Computed values

Nb7Ru (I4/mmm, tetragonal) | r²SCAN | Eliashberg coupling constant λ 0.50 | share of the total EPC constant due to the three lowest-frequency phonon branches 22 % | superconducting transition temperature 1.3 K | anisotropic T_c 1.4 K | critical temperature T_c estimated with McMillan's equation 1.5 K | superconducting transition temperature from the Allen–Dynes formula 1.6 K
KHC4O4Cl2 (P1) | r²SCAN | elastic stiffness C24 0.3 GPa | elastic stiffness C25 -5.7 GPa | elastic stiffness C26 4.4 GPa | elastic stiffness C34 2.2 GPa | elastic stiffness C35 -1.5 GPa | elastic stiffness C36 1.3 GPa
TiV3Zn2C2 (P3m1, trigonal) | r²SCAN | ħω_p (intraband, unscreened) 2.54 eV | minimum principal-axis bare plasma energy ħω_p,min 2.04 eV | first (lowest) plasmon energy 14.23 eV | solar absorptance at zero transmittance 45 % | visible light transmittance of a 10 nm film 23 % | width of the photon-energy range with hyperbolic dispersion 0.00 eV
n = 2 Ruddlesden–Popper Sr3Ti2O7, r2SCAN-optimized structure | r2SCANh | calculated smallest direct band-gap energy E_g,dir 3.46 eV
YbBr3 (R-3, rhombohedral) | HSE | calculated energy band gap 2.48 eV
Nb5Mo4Au (P4/mmm, tetragonal) | r²SCAN | interband part of Im ε(ω) at a photon energy of 3 eV 20 | interband part of Im ε(ω) at a photon energy of 5 eV 17
Tb2FeC4 (Ibam) | r²SCAN | distance between nearest carbon atoms 1.37 Å | first-neighbor distance r(Fe–C) 1.91 Å | first-neighbor distance r(Tb–C) 2.41 Å
RhCu2 (0001) surface (P-3m1, trigonal), film thickness 6.3 Å | GGA-PBEsol | surface energy γ 1.88 J/m2
SnZnS2, isolated sheet | HISS (remark: doubtful) | electron affinity χ 3.09 eV
In3GaAlSb5 (R3m, rhombohedral), +1.5% shear, axes [0001] and [1-100] | GGA-PBEsol | frequency of the lowest Γ-point optical mode (negative values denote imaginary frequencies) 26.23 1/cm
AgBi2InS5 (Cmc2_1, orthorhombic), F dopant on a S site (FS), Wyckoff 4a (0, 0.43, 0.93), at the chemical potential limit that most favors the defect | r2SCAN with HSE06 band edges | formation energy E_f of the defect with charge +1 for a Fermi level at the top of the valence band -0.38 eV | formation energy E_f of the defect with charge 0 for a Fermi level at the top of the valence band 0.96 eV | formation energy E_f of the defect with charge -1 for a Fermi level at the top of the valence band 2.57 eV
Mg6NiMnO8 (P4/mmm) | r2SCAN+U | magnetization M 0.00 μ_B/atom
SrPdRhO6 (P312, trigonal) | r²SCAN | magnetization M 0.00 μ_B/atom
Co2Ni3Cu (P4/mmm, tetragonal) | r²SCAN | average net Bader charge per Co atom 0.16 e | average net Bader charge per Ni atom -0.11 e | average net Bader charge per Cu atom 0.01 e
Ca3Rh4Ge4 (I-43m, cubic) | r²SCAN | shear elastic modulus 41.2 GPa | Young's modulus 110 GPa | Poisson's ratio 0.34 | volumetric mass density 6.32 g/cm3 | bulk modulus B 112 GPa | Ranganathan–Ostoja-Starzewski anisotropy index 0.04
Sc3ZrAl8 (P3m1, trigonal) | r²SCAN | formation energy from the elements -0.54 eV per atom